First-principles data

Crystal & Symmetry & Case & Functional & Remark & Result & experiment \\
\hline
IrYGe & Pnma & - & r²SCAN & - & mean Bader charge (Y) 1.72 e; mean Bader charge (Ir) -1.47 e; mean Bader charge (Ge) -0.25 e & - \\
RuBi₂AgO₈ & Cmmm & - & r²SCAN & - & states at the Fermi level per eV per atom of its element (Ag 4d) 0.26; states at the Fermi level per eV per atom of its element (Bi 6s) 0.11; states at the Fermi level per eV per atom of its element (Bi 6p) 0.014; states at the Fermi level per eV per atom of its element (Ru 4d) 0.25; states at the Fermi level per eV per atom of its element (O 2p) 0.12 & - \\
PaCr₄Zn₃O₁₂ & Im-3 & - & r2SCAN+U & - & unscreened plasma energy of free electrons 1.20 eV; lowest plasmon 0.80 eV; width of clear window above plasmon 0.79 eV; sunlight absorbed by an opaque piece 80 %; daylight through a 10 nm film 78 %; mean interband ε2 from 800 to 2500 nm 0.67 & - \\
SnGaInO₅ & P2/m & conduction electrons & r2SCAN with spin–orbit coupling & - & Seebeck coefficient at 900 K (doping 1e+18 per cm³) -462 μV/K; Seebeck coefficient at 900 K (doping 1e+19 per cm³) -268 μV/K; Seebeck coefficient at 900 K (doping 1e+20 per cm³) -104 μV/K & - \\
C₄H₈AsOPS₂ & P-1 & - & HSE06 & - & computed band gap 4.17 eV & - \\
monoclinic gallium monotelluride & - & O replacing Te, site 4i at 0.34 0 0.32 & r2SCAN+rVV10 with HSE06 band edges & - & zero phonon line (hole capture at charge -2) 1.29 eV; relaxation energy (hole capture at charge -2) 0.99 eV; mean phonon energy (hole capture at charge -2) 7 meV; lower bound on the Huang Rhys factor (hole capture at charge -2) 141.6; classical barrier to nonradiative capture (hole capture at charge -2) 0.02 eV & - \\
Ru₄VTi₃ & Pmmm & - & r²SCAN & - & net moment 0.00 μB per atom & - \\
Ba3InCmS6 & R-3c & - & r2SCAN+rVV10 & - & energy above hull 0.0 meV/atom; cohesive energy 5.01 eV/atom; density 5.45 g/cm³; net moment 0.00 μB per formula unit; formation energy with spin-orbit coupling -2.101 eV/atom & - \\
SrPtZn & P63/mmc & - & r²SCAN & - & computed band gap with spin-orbit coupling 0.00 eV & - \\
LuInAl2O6 & P4/mmm & - & HISS & - & computed smallest direct gap 1.853 eV & - \\
åkermanite-type CoSr₂Si₂O₇ & - & - & r2SCAN+U shifted to the HSE06 gap & - & refractive index at 589 nm (across c) 1.70; refractive index at 589 nm (along c) 1.69 & refractive index 1.6766 (at 589 nm, greatest principal value) \\
Co2Ir2NiAg & Amm2 & - & SevenNet-0 (machine-learned potential) & without LO-TO splitting & top optical phonon 231 cm⁻¹ & - \\